Sr3ScP3 [P21/c], Sr on Sc's site, in the growth that favours it most
functional: r²SCAN+rVV10 with HSE06 band edges
remark: further charges may be stable
formation energy with Fermi level in mid gap: 1.71 eV